r2SCAN predicts that B2AsP in P-4m2, no. 115 (3/3 superlattice) has an absorption edge at α = 10 μm⁻¹ of 3.626 eV, a reflectivity at 589 nm of 27.36 %, an optical constant n at 589 nm of 3.194, an imaginary part of the refractive index at 589 nm of 0.004, an optical constant n at 193 nm of 3.303 and an imaginary part of the refractive index at 193 nm of 4.178.